According to r2SCAN with HSE06 band edges, Mg(In) in InYF6 (Fm-3m) (in the growth limit that most favours this defect) (remark: further charges may be stable) has a formation energy with Fermi level at valence band top (charge -1) of 4.18 eV.